When Sr2Rh2Ir (Immm) is calculated with r2SCAN meta-GGA, the ω_p is 4.14 eV, the rms electron group velocity at E_F is 5.28 ×10⁵ m/s, the ρ·λ is 17.1 ×10⁻¹⁶ Ω m², the minimum unscreened plasma frequency is 1.07 eV, the maximum plasma frequency is 5.70 eV and the resistivity scaling figure of merit ρλ for the best axis is 9.26 ×10⁻¹⁶ Ω m².

When La₃MgGa₂ (P4/mmm, No. 123) is calculated with r2SCAN meta-GGA, the ω_p is 2.91 eV, the rms electron group velocity at E_F is 3.98 ×10⁵ m/s, the ρ·λ is 25.4 ×10⁻¹⁶ Ω m², the minimum unscreened plasma frequency is 2.82 eV, the maximum plasma frequency is 3.07 eV and the resistivity scaling figure of merit ρλ for the best axis is 20.5 ×10⁻¹⁶ Ω m².

When Zr2Re (P42/mnm) is calculated with r2SCAN meta-GGA, the ω_p is 2.09 eV, the rms electron group velocity at E_F is 1.89 ×10⁵ m/s, the ρ·λ is 23.3 ×10⁻¹⁶ Ω m², the minimum unscreened plasma frequency is 2.01 eV, the maximum plasma frequency is 2.25 eV and the resistivity scaling figure of merit ρλ for the best axis is 20.0 ×10⁻¹⁶ Ω m².

We ran r2SCAN meta-GGA on Ta6Mo5Sb (Immm) and found that its ω_p is 3.12 eV, its rms electron group velocity at E_F is 3.67 ×10⁵ m/s, its ρ·λ is 20.6 ×10⁻¹⁶ Ω m², its minimum unscreened plasma frequency is 2.93 eV, its maximum plasma frequency is 3.30 eV and its resistivity scaling figure of merit ρλ for the best axis is 17.9 ×10⁻¹⁶ Ω m².

We ran r2SCAN meta-GGA on YNi₂As₂ (P4/nmm, No. 129) and found that its ω_p is 3.90 eV, its rms electron group velocity at E_F is 5.30 ×10⁵ m/s, its ρ·λ is 18.0 ×10⁻¹⁶ Ω m², its minimum unscreened plasma frequency is 3.09 eV, its maximum plasma frequency is 4.25 eV and its resistivity scaling figure of merit ρλ for the best axis is 14.8 ×10⁻¹⁶ Ω m².

When PbTh₂N₂ (I4/mmm, No. 139) is calculated with r2SCAN meta-GGA, the ω_p is 2.61 eV, the rms electron group velocity at E_F is 4.18 ×10⁵ m/s, the ρ·λ is 35.9 ×10⁻¹⁶ Ω m², the minimum unscreened plasma frequency is 1.20 eV, the maximum plasma frequency is 3.08 eV and the resistivity scaling figure of merit ρλ for the best axis is 27.8 ×10⁻¹⁶ Ω m².

When SrScGa (P4/nmm) is calculated with r2SCAN meta-GGA, the ω_p is 3.12 eV, the rms electron group velocity at E_F is 4.91 ×10⁵ m/s, the ρ·λ is 26.1 ×10⁻¹⁶ Ω m², the minimum unscreened plasma frequency is 0.52 eV, the maximum plasma frequency is 3.80 eV and the resistivity scaling figure of merit ρλ for the best axis is 17.6 ×10⁻¹⁶ Ω m².

When ScZrPd₆ (P4/mmm, No. 123) is calculated with r2SCAN meta-GGA, the ω_p is 3.96 eV, the rms electron group velocity at E_F is 6.92 ×10⁵ m/s, the ρ·λ is 23.3 ×10⁻¹⁶ Ω m², the minimum unscreened plasma frequency is 3.77 eV, the maximum plasma frequency is 4.06 eV and the resistivity scaling figure of merit ρλ for the best axis is 21.9 ×10⁻¹⁶ Ω m².

We ran r2SCAN meta-GGA on Zr₃Cu₄Sn₄ (Immm, No. 71) and found that its ω_p is 3.10 eV, its rms electron group velocity at E_F is 3.72 ×10⁵ m/s, its ρ·λ is 20.9 ×10⁻¹⁶ Ω m², its minimum unscreened plasma frequency is 2.91 eV, its maximum plasma frequency is 3.41 eV and its resistivity scaling figure of merit ρλ for the best axis is 17.2 ×10⁻¹⁶ Ω m².

When Mn₂FeAl (P4mm, No. 99) is calculated with r2SCAN meta-GGA, the ω_p is 3.56 eV, the rms electron group velocity at E_F is 3.60 ×10⁵ m/s, the ρ·λ is 16.7 ×10⁻¹⁶ Ω m², the minimum unscreened plasma frequency is 3.09 eV, the maximum plasma frequency is 4.35 eV and the resistivity scaling figure of merit ρλ for the best axis is 13.4 ×10⁻¹⁶ Ω m².

When WRh₄Pt₄ (I4/mmm, No. 139) is calculated with r2SCAN meta-GGA, the ω_p is 5.57 eV, the rms electron group velocity at E_F is 4.33 ×10⁵ m/s, the ρ·λ is 7.43 ×10⁻¹⁶ Ω m², the minimum unscreened plasma frequency is 5.45 eV, the maximum plasma frequency is 5.80 eV and the resistivity scaling figure of merit ρλ for the best axis is 6.67 ×10⁻¹⁶ Ω m².

When Hf₃Co₂Ru (P4/mmm, No. 123) is calculated with r2SCAN meta-GGA, the ω_p is 4.00 eV, the rms electron group velocity at E_F is 5.29 ×10⁵ m/s, the ρ·λ is 17.3 ×10⁻¹⁶ Ω m², the minimum unscreened plasma frequency is 3.42 eV, the maximum plasma frequency is 4.26 eV and the resistivity scaling figure of merit ρλ for the best axis is 15.4 ×10⁻¹⁶ Ω m².

When VMn₂Si₆ (C222, No. 21) is calculated with r2SCAN meta-GGA, the ω_p is 0.78 eV, the rms electron group velocity at E_F is 1.92 ×10⁵ m/s, the ρ·λ is 161 ×10⁻¹⁶ Ω m², the minimum unscreened plasma frequency is 0.60 eV, the maximum plasma frequency is 0.96 eV and the resistivity scaling figure of merit ρλ for the best axis is 117 ×10⁻¹⁶ Ω m².

When ScGe (Pnma, No. 62) is calculated with r2SCAN meta-GGA, the ω_p is 3.74 eV, the rms electron group velocity at E_F is 4.94 ×10⁵ m/s, the ρ·λ is 17.6 ×10⁻¹⁶ Ω m², the minimum unscreened plasma frequency is 2.08 eV, the maximum plasma frequency is 5.50 eV and the resistivity scaling figure of merit ρλ for the best axis is 8.14 ×10⁻¹⁶ Ω m².

When NbCoB (Pnma, No. 62) is calculated with r2SCAN meta-GGA, the ω_p is 3.35 eV, the rms electron group velocity at E_F is 2.64 ×10⁵ m/s, the ρ·λ is 12.5 ×10⁻¹⁶ Ω m², the minimum unscreened plasma frequency is 3.07 eV, the maximum plasma frequency is 3.68 eV and the resistivity scaling figure of merit ρλ for the best axis is 10.9 ×10⁻¹⁶ Ω m².

We ran r2SCAN meta-GGA on La3Co4Al2 (C2/m) and found that its ω_p is 2.69 eV, its rms electron group velocity at E_F is 3.04 ×10⁵ m/s, its ρ·λ is 22.8 ×10⁻¹⁶ Ω m², its minimum unscreened plasma frequency is 2.04 eV, its maximum plasma frequency is 3.33 eV and its resistivity scaling figure of merit ρλ for the best axis is 15.1 ×10⁻¹⁶ Ω m².

We ran r2SCAN meta-GGA on Hf6GeSb2 (P-62m) and found that its ω_p is 1.79 eV, its rms electron group velocity at E_F is 3.02 ×10⁵ m/s, its ρ·λ is 49.6 ×10⁻¹⁶ Ω m², its minimum unscreened plasma frequency is 1.75 eV, its maximum plasma frequency is 1.88 eV and its resistivity scaling figure of merit ρλ for the best axis is 47.7 ×10⁻¹⁶ Ω m².

When Ca4PtAu (P4/mmm) is calculated with r2SCAN meta-GGA, the ω_p is 3.34 eV, the rms electron group velocity at E_F is 5.49 ×10⁵ m/s, the ρ·λ is 24.7 ×10⁻¹⁶ Ω m², the minimum unscreened plasma frequency is 3.30 eV, the maximum plasma frequency is 3.44 eV and the resistivity scaling figure of merit ρλ for the best axis is 23.7 ×10⁻¹⁶ Ω m².

When La₂CoNi₃As₄ (P4̄m2, No. 115) is calculated with r2SCAN meta-GGA, the ω_p is 3.23 eV, the rms electron group velocity at E_F is 5.31 ×10⁵ m/s, the ρ·λ is 26.4 ×10⁻¹⁶ Ω m², the minimum unscreened plasma frequency is 2.47 eV, the maximum plasma frequency is 3.56 eV and the resistivity scaling figure of merit ρλ for the best axis is 21.8 ×10⁻¹⁶ Ω m².

When Y4ScMg3 (P4/mmm) is calculated with r2SCAN meta-GGA, the ω_p is 2.18 eV, the rms electron group velocity at E_F is 2.12 ×10⁵ m/s, the ρ·λ is 24.3 ×10⁻¹⁶ Ω m², the minimum unscreened plasma frequency is 1.31 eV, the maximum plasma frequency is 2.51 eV and the resistivity scaling figure of merit ρλ for the best axis is 18.7 ×10⁻¹⁶ Ω m².

When Ti₂Co₃Zn₂ (R3̄m, No. 166) is calculated with r2SCAN meta-GGA, the ω_p is 2.89 eV, the rms electron group velocity at E_F is 2.73 ×10⁵ m/s, the ρ·λ is 17.0 ×10⁻¹⁶ Ω m², the minimum unscreened plasma frequency is 2.84 eV, the maximum plasma frequency is 2.99 eV and the resistivity scaling figure of merit ρλ for the best axis is 16.2 ×10⁻¹⁶ Ω m².

When Co₃Ir₂ (C2/m, No. 12) is calculated with r2SCAN meta-GGA, the ω_p is 5.21 eV, the rms electron group velocity at E_F is 3.48 ×10⁵ m/s, the ρ·λ is 7.10 ×10⁻¹⁶ Ω m², the minimum unscreened plasma frequency is 4.69 eV, the maximum plasma frequency is 5.46 eV and the resistivity scaling figure of merit ρλ for the best axis is 6.43 ×10⁻¹⁶ Ω m².

When Ti₅Sn₂C₃ (R3̄m, No. 166) is calculated with r2SCAN meta-GGA, the ω_p is 4.03 eV, the rms electron group velocity at E_F is 5.08 ×10⁵ m/s, the ρ·λ is 16.4 ×10⁻¹⁶ Ω m², the minimum unscreened plasma frequency is 2.43 eV, the maximum plasma frequency is 4.63 eV and the resistivity scaling figure of merit ρλ for the best axis is 12.6 ×10⁻¹⁶ Ω m².

When Pr2NiGa12 (P4/nbm) is calculated with r2SCAN meta-GGA, the ω_p is 3.96 eV, the rms electron group velocity at E_F is 6.89 ×10⁵ m/s, the ρ·λ is 25.4 ×10⁻¹⁶ Ω m², the minimum unscreened plasma frequency is 2.43 eV, the maximum plasma frequency is 4.53 eV and the resistivity scaling figure of merit ρλ for the best axis is 20.0 ×10⁻¹⁶ Ω m².